First-principles data

At the DFT-r2SCAN level, Cu2HgSiTeS3 [Cm] shows a unit-cell volume (16 atoms) of 340.3 Å³. According to DFT-r2SCAN, TbNa3Cl6 [No. 146] has a volume of the unit cell (hexagonal axes, Z = 3) of 784.8 Å³ and a volume per atom of 26.16 Å³. At the DFT-PBEsol level, Hg4SeSTe2 [No. 5] shows a unit cell volume of 491.4 Å³ and a number of formula units Z of 2. At the DFT-HSE06 level, Bi2WO6 [P212121] shows a unit cell volume (36 atoms) of 524.5 Å³ and a volume per atom of 14.57 Å³. At the DFT-r2SCAN level, ZrY3N4 [No. 65] shows a unit cell volume of 221.3 Å³ and a number of atoms in the cell of 16. According to MACE-MPA-0 (machine-learned potential), Ta2YLaO8 [No. 3] has a cell volume V of 161.2 Å³ and a number of formula units Z of 1. According to MACE-MPA-0 (machine-learned potential), Cs3Cl2I [No. 187] has a unit-cell volume (6 atoms) of 289.9 Å³. According to r²SCAN+rVV10, Tl3Rb2I5 [No. 12] has a unit cell volume of 898.0 Å³ and a number of formula units Z of 2. According to r²SCAN+SOC, Nb4Ta3Mo2 [P-3m1] has a cell volume V of 156.5 Å³ and a number of formula units Z of 1. At the DFT-r2SCAN level, K4RhO5 [I4] shows a volume of the conventional unit cell (20 atoms) of 345.8 Å³ and a volume per atom of 17.29 Å³. At the DFT-PBEsol level, AlSi [No. 11] shows a unit cell volume of 64.99 Å³ and a number of atoms in the cell of 4. According to DFT-HSE06, VFeRb2O5 [No. 4] has a conventional cell volume (Z = 2) of 358.2 Å³. According to r²SCAN+D3, C15 Al2Sc has a cell volume (Z = 8) of 424.1 Å³ and a volume per atom of 17.67 Å³. At the DFT (LDA) level, Li2CsSb [No. 59] shows a unit cell volume (8 atoms) of 233.7 Å³ and a volume per atom of 29.21 Å³. At the DFT-PBE level, Al4As3Sb [No. 8] shows a cell volume V (16 atoms) of 401.8 Å³ and a volume per atom of 25.12 Å³. At the HSEsol level, In8CdY7Te16 [No. 166] shows a cell volume (hexagonal axes, 96 atoms) of 3071 Å³ and a volume per atom of 31.99 Å³. According to PET-MAD-S 1.6 (machine-learned potential), cubic HgCsCl3 [No. 221] has a unit cell volume (5 atoms) of 151.2 Å³. At the HISS level, PdLaSiN [No. 129] shows a volume of the unit cell (Z = 2) of 131.6 Å³ and a volume per atom of 16.45 Å³. At the r²SCAN-L level, TiWCAs [P-6m2] shows a unit cell volume (Z = 2) of 106.6 Å³ and a volume per atom of 13.32 Å³. According to DFT-r2SCAN, Zn5Ni4Cu [No. 123] has a cell volume (Z = 1) of 117.4 Å³ and a volume per atom of 11.74 Å³. At the DFT-r2SCAN level, LuYPSbO8 [No. 119] shows a unit cell volume (Z = 2) of 314.6 Å³. At the DFT-r2SCAN level, tetragonal YNbO4 [I41/a] shows a volume of the unit cell (24 atoms) of 296.7 Å³. According to SevenNet-0 (machine-learned potential), AuIrTi4 [No. 123] has a unit cell volume (6 atoms) of 97.53 Å³. According to AM05, AgYS2 [No. 10] has a unit cell volume (Z = 2) of 179.8 Å³.